Task: estimate the r2SCAN shifted to the HSE06 gap result for ZnBiO₂F [P4mm].
Answer: refractive index at 589 nm (across c) 2.09 and refractive index at 589 nm (along c) 1.96

Task: estimate the r2SCAN+U shifted to the HSE06 gap result for Ca₂MnV₂O₈·2H₂O [P1̄].
Answer: refractive index at long wavelengths 1.91, electronic permittivity 3.65, refractive index at 589 nm 1.96, birefringence at long wavelengths 0.049, birefringence at 589 nm 0.063 and Abbe number 24